First-principles data

LiTaO2 (P63/mmc) by DFT-PBE => formation enthalpy -2.36 eV atom⁻¹
SbTaSe₄ (P6̄m2), -2% biaxial strain in the (0001) plane by rev-vdW-DF2 => cell volume per atom 24.0 Å3/atom